Calculated properties

Crystal  Symmetry  Method  T_C (energy-mapping method) [K]
LaMn3V4O12  Im-3  r2SCAN+U fit to orders, Monte Carlo  312